First-principles data

GaAu2 (P21/m, No. 11) | r²SCAN | elastic constant (C11) 141 GPa | elastic constant (C12) 98.7 GPa | elastic constant (C13) 113 GPa | elastic constant (C22) 99.5 GPa | elastic constant (C23) 92.2 GPa | elastic constant (C33) 193 GPa
CdBa2F6 (Immm, No. 71) | WC (remark: doubtful) | hole mass (harmonic mean over directions) 4.427 m_e
TcTl2I2Cl4 (C2/m, No. 12) | r2SCAN+rVV10 shifted to the HSE06 gap | calculated onset above band gap 0.18 eV | onset of direct absorption at 10 per μm 2.46 eV | direct absorption at 589 nm 0.00 per μm | efficiency of an ideal solar cell 0.5 μm thick by direct absorption 15.5 %
C2H8NCl (P21/m, No. 11) | r2SCAN+rVV10 | elastic constant (C11) 20.1 GPa | elastic constant (C12) 7.4 GPa | elastic constant (C13) 10.9 GPa | elastic constant (C22) 35.7 GPa | elastic constant (C23) 12.1 GPa | elastic constant (C33) 24.6 GPa
Cr4BaS7 (P21/c, No. 14), at 600 K | r²SCAN | frequency below which heat is carried (50%) 69 cm-1 | frequency below which heat is carried (90%) 204 cm-1
AlAu3 (Immm, No. 71) | r²SCAN | width of hyperbolic range 0.00 eV | mean interband ε2 from 800 to 2500 nm 39
Al9Fe3Si (P63/mmc, No. 194) | r²SCAN | volume 13.7 Å³/atom
double perovskite RhZnLa2O6, (11-3) surface, O termination above 3 O | r²SCAN | moment within spheres of topmost atoms (Rh) 0.54 μB
Ag5Pd (Immm, No. 71) | r²SCAN | unscreened plasma energy of free electrons 7.61 eV | least unscreened plasma energy over polarisations 7.32 eV | plasmonic quality −ε1/ε2 at 633 nm 1.1 | sunlight absorbed by an opaque piece 24 % | daylight through a 10 nm film 42 % | width of hyperbolic range 0.00 eV
PdY5Se4 (C2/m, No. 12) | r²SCAN | nearest neighbours (Y–Pd) 2.80 Å | nearest neighbours (Y–Se) 2.88 Å
AlCoMn2 (F-43m, No. 216) | SCAN | largest spin moment on one atom 3.583 μB
C9H10NO9Tb (P-1, No. 2) | r2SCAN+rVV10 | mean Bader basin volume (N) 13.3 Å³ | mean Bader basin volume (H) 4.1 Å³ | mean Bader basin volume (Tb) 13.3 Å³ | mean Bader basin volume (C) 7.8 Å³ | mean Bader basin volume (O) 16.1 Å³
SnZnCu2Se3S (P1, No. 1) | r2SCAN with spin–orbit coupling (remark: The undoped crystal's own electrons and holes change the coefficient by 10 μV/K or more up to 10¹⁸ per cm³ at 300 K, up to 10¹⁹ at 600 K and up to 10²⁰ at 900 K, and the second set's often at heavier doping and lower temperature too. Those values, of which some even have their sign reversed, hang on the gap, and on giving electrons and holes the same relaxation time. r2SCAN usually makes a gap too narrow. HSE06 gives these bands a gap of 0.86 eV) | undoped conductivity over relaxation time (best conducting, 300 K) 0.043 ×10¹⁸ per Ω m s | undoped conductivity over relaxation time (best conducting, 600 K) 0.58 ×10¹⁸ per Ω m s | undoped conductivity over relaxation time (best conducting, 900 K) 1.7 ×10¹⁸ per Ω m s | undoped conductivity over relaxation time (second, 300 K) 0.041 ×10¹⁸ per Ω m s | undoped conductivity over relaxation time (second, 600 K) 0.57 ×10¹⁸ per Ω m s | undoped conductivity over relaxation time (second, 900 K) 1.7 ×10¹⁸ per Ω m s
Rb2TaBr4Cl2 (C2/m) | HSE06 | sizes of the largest moments within atomic spheres (Ta) 0.54 μB
ordered Hf0.5Zr1.5Ni (Fmm2, No. 42) | r²SCAN | reflectance (450 nm) 55 % | reflectance (550 nm) 61 % | reflectance (633 nm) 65 % | reflectance (650 nm) 65 %
PtSnSe4 (P2/m) | r2SCAN with spin–orbit coupling (remark: The undoped crystal's own electrons and holes change the coefficient by 10 μV/K or more up to 10¹⁸ per cm³ at 600 K and up to 10¹⁹ at 900 K, and the second set's often at heavier doping and lower temperature too. Those values hang on the gap, and on giving electrons and holes the same relaxation time. r2SCAN usually makes a gap too narrow. HSE06 gives these bands a gap of 0.86 eV) | undoped conductivity over relaxation time (300 K) 0.00013 ×10¹⁸ per Ω m s | undoped conductivity over relaxation time (600 K) 0.064 ×10¹⁸ per Ω m s | undoped conductivity over relaxation time (900 K) 0.61 ×10¹⁸ per Ω m s
NpCeTl2O6 (Fm-3m, No. 225) | r²SCAN | energy above hull 56 meV/atom | cohesive energy 5.50 eV/atom | density 9.01 g/cm³ | formation energy with spin-orbit coupling -2.544 eV/atom
InGaZnO4 glass, Te-for-Ga substitution | HSE06 (remark: this method missed its lab check; a learned potential made the glass; only 3 of 6 sites gave a value) | standard deviation over sites of the vertical level above valence band (charge 0 to +1) 0.61 eV
AuSe2O5 (C2/c, No. 15) | r2SCAN+rVV10 | elastic constant (C11) 54.4 GPa | elastic constant (C12) 17.7 GPa | elastic constant (C13) 12.1 GPa | elastic constant (C22) 49.4 GPa | elastic constant (C23) 22.1 GPa | elastic constant (C33) 45.3 GPa
ordered Sc0.5Ga0.25Al0.25N (P4/mmm, No. 123) | r²SCAN | calculated smallest direct gap 1.232 eV
Pn-3m Cu2O(110) on Fd-3m ZnAl2O4(110) | r2SCAN+rVV10 | work of separation 1.69 J/m² | shortest distance across 1.80 Å | interface dipole -0.249 eV
high-pressure orthorhombic FeP4, p-type carriers | r2SCAN with spin–orbit coupling (remark: The undoped crystal's own electrons and holes change the coefficient by 10 μV/K or more up to 10¹⁸ per cm³ at 900 K, and the second set's often at heavier doping and lower temperature too. Those values hang on the gap, and on giving electrons and holes the same relaxation time. r2SCAN usually makes a gap too narrow. HSE06 gives these bands a gap of 1.81 eV) | Seebeck coefficient at 600 K (doping 1e+18 per cm³) 677 μV/K | Seebeck coefficient at 600 K (doping 1e+19 per cm³) 479 μV/K | Seebeck coefficient at 600 K (doping 1e+20 per cm³) 285 μV/K | Seebeck coefficient at 600 K (doping 1e+21 per cm³) 118 μV/K
Sc3Se2 (Pnma, No. 62), Zr-for-Sc substitution (site 2 of 3), 1 in 24 | r²SCAN | lattice constant a 10.48 Å | lattice constant b 3.694 Å | lattice constant c 10.30 Å | mean distance from the doped site to its 4 nearest neighbours 2.815 Å | change in volume per atom -0.101 %
Rh2ZnO4 (Fd-3m, No. 227) | r2SCAN with spin–orbit coupling (remark: The undoped crystal's own electrons and holes change the coefficient by 10 μV/K or more up to 10¹⁸ per cm³ at 900 K, and the second set's often at heavier doping and lower temperature too. Those values hang on the gap, and on giving electrons and holes the same relaxation time. r2SCAN usually makes a gap too narrow. HSE06 gives these bands a gap of 2.92 eV) | undoped conductivity over relaxation time (900 K) 0.0086 ×10¹⁸ per Ω m s